Crystal	Symmetry	System	Method	Remark	Result	experimental value
Ba3Al2O5Cl2	I2_13	-	r2SCAN	-	heat of formation -3.19 eV atom⁻¹	-
SrNi2V2O8	R-3	-	HSE06	-	calculated smallest valence-to-conduction band separation at the same k-point 4.19 eV	-
C6H4F8N2O6	P-1	(100) biaxial strain, ε = +0.8%	r2SCAN+D3(BJ)	doubtful	m_h* (harmonic average over directions) 6.391 mₑ	-
CdGaSbSe	R3m	-	vdW-DF2	-	heat of formation -0.40 eV atom⁻¹	-
BaCr2PaO8	P-1	-	r2SCAN+U shifted to the HSE06 gap	-	calculated absorption edge offset above E_g 0.06 eV; optical absorption edge at 10 μm⁻¹ (direct transitions only) 2.38 eV; direct contribution to the absorption coefficient at 589 nm 0.00 per μm; limiting efficiency of a 0.5-micrometre-thick solar cell based on the direct absorption spectrum 14.4 %	-
ScMg5In6	Immm	-	r2SCAN	-	unscreened Drude plasma frequency ħω_p 6.01 eV; lowest principal unscreened plasma frequency 5.74 eV; position of the lowest plasmon resonance 11.84 eV; −Re(ε)/Im(ε) at a wavelength of 633 nm 0.74; solar absorptance at zero transmittance 25 %; T_vis of a 10 nm film 16 %	-
AgAl3Sb2Te2	P-4m2	-	r2SCAN+rVV10	-	theoretical density 4.80 g/cm3; energy relative to competing phases 16 meV per atom; E_coh per atom 3.43 eV atom⁻¹	-
Li2CaI4	C2/m	-	PET-OMat-S (machine-learned potential)	-	lowest optical-branch frequency at the BZ center (negative for an imaginary mode) 29.24 1/cm	-
AgIO3	Pca21	-	PBE0	-	heat of formation -0.22 eV atom⁻¹	formation enthalpy = -41.7 kcal/mol (298 K)
Zr2Mo3Co	P6_3/mmc	-	r2SCAN	-	electric field gradient V_zz at Zr -3.42 ×10²¹ V/m²; EFG asymmetry parameter η at the Zr site 0.12; magnitude of the Zr quadrupole coupling constant 14.6 MHz; highest Zr NQR frequency 4.36 MHz; electric field gradient V_zz at Mo -5.36 ×10²¹ V/m²; EFG asymmetry parameter η at the Mo site 0.58	-
AgZrO(AsO4)	C2/c	(100) surface, ending in O over O and AgZrOAs	r2SCAN	-	filled surface-state level above E_v 0.25 eV; mean in-plane tensile surface stress 1.7 N/m	-
CuInSeS	R3m	-	r2SCAN	-	solar absorptance at zero transmittance 75 %; T_vis of a 10 nm film 66 %; width of the hyperbolic region 0.00 eV; average interband ε₂ between 800 and 2500 nm 3.8	-
RbMoF6	R-3	-	r2SCAN	-	lowest optical-branch frequency at the BZ center (negative for an imaginary mode) -146.7 1/cm	-
SbTe2	P-3m1	-	r2SCAN+rVV10	-	plasma frequency along the a axis 4.87 eV; b-axis plasma frequency 4.87 eV; plasma frequency ω_p along c 4.93 eV; plasma frequency maximized over polarization directions 4.93 eV	-
U2Ru3Be	R-3m	-	r2SCAN	-	N(E_F) 0.99 per eV per atom	-
Cd4HgTe2Se3	Cm	-	SevenNet-l3i5 (machine-learned potential)	-	lowest optical-branch frequency at the BZ center (negative for an imaginary mode) 18.83 1/cm	-
Sr2Fe(BO3)2	C2/m	-	r2SCAN+U	-	energy above the convex hull 0.0 meV per atom; theoretical density 4.53 g/cm3	-
Ti3VGa2C2	P3m1	-	r2SCAN	-	K_0 158 GPa	-
Mn2Ru5RhGa4	Cm	(010) biaxial strain, ε = +3%	PBEsol	not the ground state	average DOS within approximately ±0.4 eV of the Fermi level 0.657 states/eV per atom; spin polarization ratio near the Fermi energy 27.37 %; maximum site-projected spin moment 2.853 μ_B; strain energy 25.52 meV per atom; avg. in-plane stress (+ = tension) 10.07 GPa	-
K4ZnP2	R-3m	-	r2SCAN+rVV10	-	κ_lat along the a axis at 300 K from the phonon Boltzmann equation in r2SCAN 1.69 W m⁻¹ K⁻¹; κ_lat,b (300 K, BTE, r2SCAN) 1.69 W m⁻¹ K⁻¹; lattice thermal conductivity κ_L in the c direction at 300 K from the phonon BTE with the r2SCAN functional 1.41 W m⁻¹ K⁻¹; cutoff MFP giving half of the total lattice thermal conductivity at 300 K by the BTE with the r2SCAN meta-GGA 16.3 nm; isotopically pure average lattice thermal conductivity at 300 K (r2SCAN, BTE) 1.60 W m⁻¹ K⁻¹; four-phonon (4ph) share of scattering among the phonons responsible for heat transport at 300 K from the Peierls–Boltzmann equation in r2SCAN 9.5 %	-
Sc2NiP	P2_1/m	-	r2SCAN	-	elastic stiffness C44 75.6 GPa; elastic stiffness C55 59.2 GPa; elastic stiffness C66 84.2 GPa; elastic stiffness C15 2.3 GPa; elastic stiffness C25 4.6 GPa; elastic stiffness C35 3.9 GPa	-
Pt2PdAl	Fmmm	-	r2SCAN	-	imaginary part of the dielectric constant due to interband transitions at 3 eV 15; imaginary part of the dielectric constant due to interband transitions at 5 eV 5.8	-
LiTlPuCl5	C2/c	-	r2SCAN+rVV10	-	cell volume per atom 29.3 Å³/atom	-
C12H14CaN2O8	C2/m	-	r2SCAN+rVV10	-	number of electrons in occupied 1s states per H atom 0.6; occupied H 1s band center relative to the valence band maximum -6.16 eV	-
NaMgAlH6	P321	-	HSE06	-	calculated smallest valence-to-conduction band separation at the same k-point 3.79 eV	-
EuNi9In2	P4/mbm	-	r2SCAN	-	magnetic moment 0.00 μB per atom	-
TaRu3	P63/mmc	-	r2SCAN	-	N(E_F) 1.21 per eV per atom	-
orthorhombic MnFeP	Pnma	-	r2SCAN+DMFT at 600 K with no U on the anions and a fixed double counting, paramagnetic, from the conductivity under 0.5 eV	-	plasma energy from the DMFT conductivity integrated up to 0.5 eV 3.27 eV	-
Pd2TeSe2S	P2_1	-	HSE06	-	calculated band gap 0.00 eV	-
ZnGeAsP	I2_12_12_1	-	r2SCAN	signs depend on the cell's orientation	piezoelectric tensor component e14 -0.07 C/m2; piezoelectric tensor component e25 -0.08 C/m2; piezoelectric tensor component e36 -0.13 C/m2	-
trigonal Cr5S6	-	-	r2SCAN	-	average interband ε₂ between 800 and 2500 nm 14	-
velikite (Cu2HgSnS4)	-	hydrogen interstitial defect	r2SCAN with HSE06 band edges	-	(+1/0) charge transition level above the VBM 0.69 eV; (+1/0) charge transition level below the CBM 0.00 eV	-